First-principles data

Formula, Method, m_h* (8° from a*) [mₑ], Hole effective mass at 8° from the c axis [mₑ]
C-type RhP3O9, r²SCAN, 3.0, 40